We ran r2SCAN+rVV10 on Cs4RuO4 (space group C2/m) (T = 300 K) and found that its Λ_median of heat-carrying phonons is 7.5 nm, its median speed of heat-carrying phonons is 1.5 km s⁻¹ and its κ-weighted median phonon relaxation time is 4.7 ps.

When InCrVF6 (space group P312) (at 300 K) is calculated with r2SCAN+U, the Λ_median of heat-carrying phonons is 3.0 nm, the median speed of heat-carrying phonons is 1.8 km s⁻¹ and the κ-weighted median phonon relaxation time is 1.6 ps.

When BaLaZrN3 (space group P21/m) (at 600 K) is calculated with r2SCAN, the Λ_median of heat-carrying phonons is 9.5 nm, the median speed of heat-carrying phonons is 2.5 km s⁻¹ and the κ-weighted median phonon relaxation time is 3.4 ps.

When AlNbO4 (space group P2/c) (at 600 K) is calculated with r2SCAN, the Λ_median of heat-carrying phonons is 8.9 nm, the median speed of heat-carrying phonons is 3.8 km s⁻¹ and the κ-weighted median phonon relaxation time is 2.1 ps.

We ran r2SCAN+U on ScWMoO6 (space group P-31c) (at 600 K) and found that its Λ_median of heat-carrying phonons is 47 nm, its median speed of heat-carrying phonons is 3.3 km s⁻¹ and its κ-weighted median phonon relaxation time is 13 ps.

When NiAs-type BaO (space group P63/mmc) (at 300 K) is calculated with r2SCAN, the Λ_median of heat-carrying phonons is 8.9 nm, the median speed of heat-carrying phonons is 2.3 km s⁻¹ and the κ-weighted median phonon relaxation time is 4.1 ps.

We ran r2SCAN on Sr3CdPtO6 (space group R-3c) (T = 600 K) and found that its Λ_median of heat-carrying phonons is 12 nm, its median speed of heat-carrying phonons is 2.7 km s⁻¹ and its κ-weighted median phonon relaxation time is 3.8 ps.

When SrCaCdP2 (space group Cmc21) (at 300 K) is calculated with r2SCAN+rVV10, the Λ_median of heat-carrying phonons is 50 nm, the median speed of heat-carrying phonons is 2.6 km s⁻¹ and the κ-weighted median phonon relaxation time is 15 ps.

When ZnPdScO4 (space group C2/c) (at 300 K) is calculated with r2SCAN, the Λ_median of heat-carrying phonons is 150 nm, the median speed of heat-carrying phonons is 3.1 km s⁻¹ and the κ-weighted median phonon relaxation time is 38 ps.

We ran r2SCAN on rock-salt NbC (space group Fm-3m) (T = 600 K) and found that its Λ_median of heat-carrying phonons is 68 nm, its median speed of heat-carrying phonons is 3.2 km s⁻¹ and its κ-weighted median phonon relaxation time is 21 ps.

When SrAl2Ge2O8 (space group P-3) (T = 600 K) is calculated with r2SCAN, the Λ_median of heat-carrying phonons is 9.6 nm, the median speed of heat-carrying phonons is 2.7 km s⁻¹ and the κ-weighted median phonon relaxation time is 3.4 ps.

We ran r2SCAN on Ca3Al2N4 (space group Pnna) (at 300 K) and found that its Λ_median of heat-carrying phonons is 14 nm, its median speed of heat-carrying phonons is 3.9 km s⁻¹ and its κ-weighted median phonon relaxation time is 3.7 ps.

We ran r2SCAN on marcasite FeTe2 (space group Pnnm) (T = 300 K) and found that its Λ_median of heat-carrying phonons is 90 nm, its median speed of heat-carrying phonons is 2.6 km s⁻¹ and its κ-weighted median phonon relaxation time is 33 ps.

When In6IrO12 (space group R-3) (T = 300 K) is calculated with r2SCAN, the Λ_median of heat-carrying phonons is 48 nm, the median speed of heat-carrying phonons is 2.9 km s⁻¹ and the κ-weighted median phonon relaxation time is 13 ps.

We ran r2SCAN on SbO(AsO4) (space group C2/c) (T = 600 K) and found that its Λ_median of heat-carrying phonons is 20 nm, its median speed of heat-carrying phonons is 3.1 km s⁻¹ and its κ-weighted median phonon relaxation time is 5.8 ps.

We ran r2SCAN on CaB6O10 (space group P2_1/c) (T = 300 K) and found that its Λ_median of heat-carrying phonons is 10 nm, its median speed of heat-carrying phonons is 2.4 km s⁻¹ and its κ-weighted median phonon relaxation time is 4.2 ps.

We ran r2SCAN on Lu6IrO12 (space group R-3) (at 600 K) and found that its Λ_median of heat-carrying phonons is 19 nm, its median speed of heat-carrying phonons is 2.5 km s⁻¹ and its κ-weighted median phonon relaxation time is 5.6 ps.

When K5Hf2F13 (space group C2/m) (T = 300 K) is calculated with r2SCAN, the Λ_median of heat-carrying phonons is 10 nm, the median speed of heat-carrying phonons is 1.9 km s⁻¹ and the κ-weighted median phonon relaxation time is 4.7 ps.

When AlB2-type NbB2 (space group P6/mmm) (at 300 K) is calculated with r2SCAN, the Λ_median of heat-carrying phonons is 160 nm, the median speed of heat-carrying phonons is 3.8 km s⁻¹ and the κ-weighted median phonon relaxation time is 37 ps.

We ran r2SCAN+U on FeO (space group C2/c) (T = 300 K) and found that its Λ_median of heat-carrying phonons is 19 nm, its median speed of heat-carrying phonons is 3.1 km s⁻¹ and its κ-weighted median phonon relaxation time is 5.2 ps.

When MnB2O4 (space group C2/c) (T = 600 K) is calculated with r2SCAN+U, the Λ_median of heat-carrying phonons is 3.1 nm, the median speed of heat-carrying phonons is 3.7 km s⁻¹ and the κ-weighted median phonon relaxation time is 1.1 ps.

When spinel Y2CdSe4 (space group Fd-3m) (T = 600 K) is calculated with r2SCAN+rVV10, the Λ_median of heat-carrying phonons is 45 nm, the median speed of heat-carrying phonons is 2.0 km s⁻¹ and the κ-weighted median phonon relaxation time is 20 ps.

When Sr2CoSi2O7 (space group P-42_1m) (T = 600 K) is calculated with r2SCAN+U, the Λ_median of heat-carrying phonons is 12 nm, the median speed of heat-carrying phonons is 3.0 km s⁻¹ and the κ-weighted median phonon relaxation time is 4.3 ps.

We ran r2SCAN on EuCuTeO6 (space group P-31c) (T = 600 K) and found that its Λ_median of heat-carrying phonons is 17 nm, its median speed of heat-carrying phonons is 2.7 km s⁻¹ and its κ-weighted median phonon relaxation time is 6.2 ps.

We ran r2SCAN+rVV10 on NaCl-type SrS (T = 600 K) and found that its Λ_median of heat-carrying phonons is 27 nm, its median speed of heat-carrying phonons is 2.7 km s⁻¹ and its κ-weighted median phonon relaxation time is 9.9 ps.